{"compound": "PaCoP", "space_group": "P-3m1", "method": "r2SCAN", "convex hull distance ΔE_hull [meV per atom]": 0.0, "cohesive energy of the solid [eV/atom]": 5.92, "density of states at the Fermi level [per eV per atom]": 0.69, "unrenormalized Sommerfeld coefficient γ0 [mJ/(mol K²)]": 4.89, "mass per unit volume [g/cm^3]": 10.8, "ΔEf with SOC [eV/atom]": -1.116}